Calculated properties

## rubidium cadmium bromide (RbCd3Br7) (C2/m, no. 12)
r2SCAN+rVV10 shifted to the HSE06 gap results
direct optical absorption onset E_onset at 1 μm⁻¹: 3.37 eV
calculated blueshift of the absorption onset from the bandgap: 0.29 eV
direct optical absorption onset E_onset at 10 μm⁻¹: 4.14 eV
direct absorption coefficient at 589 nm: 0.00 per μm
maximum theoretical PV efficiency for a 0.5-micrometer-thick absorber (direct absorption only): 1.9 %

## beryllium monoxide (P63/m, no. 176)
r2SCAN shifted to the HSE06 gap results
direct optical absorption onset E_onset at 1 μm⁻¹: 8.40 eV
calculated blueshift of the absorption onset from the bandgap: 0.09 eV
direct optical absorption onset E_onset at 10 μm⁻¹: 8.79 eV
direct absorption coefficient at 589 nm: 0.00 per μm
maximum theoretical PV efficiency for a 0.5-micrometer-thick absorber (direct absorption only): 0.0 %

## sodium barium iridium fluoride (NaBaIrF6) (P312, no. 149)
r2SCAN shifted to the HSE06 gap results
direct optical absorption onset E_onset at 1 μm⁻¹: 4.79 eV
calculated blueshift of the absorption onset from the bandgap: 0.06 eV
direct optical absorption onset E_onset at 10 μm⁻¹: 7.55 eV
direct absorption coefficient at 589 nm: 0.00 per μm
maximum theoretical PV efficiency for a 0.5-micrometer-thick absorber (direct absorption only): 0.0 %

## cesium strontium gallium fluoride (CsSrGaF6) (P312, no. 149)
r2SCAN shifted to the HSE06 gap results
direct optical absorption onset E_onset at 1 μm⁻¹: 8.44 eV
calculated blueshift of the absorption onset from the bandgap: 0.48 eV
direct optical absorption onset E_onset at 10 μm⁻¹: 9.05 eV
direct absorption coefficient at 589 nm: 0.00 per μm
maximum theoretical PV efficiency for a 0.5-micrometer-thick absorber (direct absorption only): 0.0 %

## magnesium dinitrate (P-3m1, no. 164)
r2SCAN+rVV10 shifted to the HSE06 gap results
direct optical absorption onset E_onset at 1 μm⁻¹: 5.31 eV
calculated blueshift of the absorption onset from the bandgap: 1.41 eV
direct optical absorption onset E_onset at 10 μm⁻¹: 6.23 eV
direct absorption coefficient at 589 nm: 0.00 per μm
maximum theoretical PV efficiency for a 0.5-micrometer-thick absorber (direct absorption only): 0.0 %

## MnH2Cl2 (C2/m)
r2SCAN+U+rVV10 shifted to the HSE06 gap results
direct optical absorption onset E_onset at 1 μm⁻¹: 6.48 eV
calculated blueshift of the absorption onset from the bandgap: 1.85 eV
direct optical absorption onset E_onset at 10 μm⁻¹: 6.62 eV
direct absorption coefficient at 589 nm: 0.00 per μm
maximum theoretical PV efficiency for a 0.5-micrometer-thick absorber (direct absorption only): 0.0 %

## caesium tellurate (Pnma, no. 62)
r2SCAN shifted to the HSE06 gap results
direct optical absorption onset E_onset at 1 μm⁻¹: 5.35 eV
calculated blueshift of the absorption onset from the bandgap: 0.43 eV
direct optical absorption onset E_onset at 10 μm⁻¹: 5.62 eV
direct absorption coefficient at 589 nm: 0.00 per μm
maximum theoretical PV efficiency for a 0.5-micrometer-thick absorber (direct absorption only): 0.0 %

## SrGeV2O8 (C2/c, no. 15)
r2SCAN shifted to the HSE06 gap results
direct optical absorption onset E_onset at 1 μm⁻¹: 4.97 eV
calculated blueshift of the absorption onset from the bandgap: 0.23 eV
direct optical absorption onset E_onset at 10 μm⁻¹: 5.07 eV
direct absorption coefficient at 589 nm: 0.00 per μm
maximum theoretical PV efficiency for a 0.5-micrometer-thick absorber (direct absorption only): 0.0 %